Within r²SCAN+rVV10 with HSE06 band edges, a Pb2ZrTiO6(100) [I4mm] [perovskite (110)]/BaTiO3(11-20) [R3m] stack is found to have a VBO (Pb2ZrTiO6 − BaTiO3) of 0.69 eV.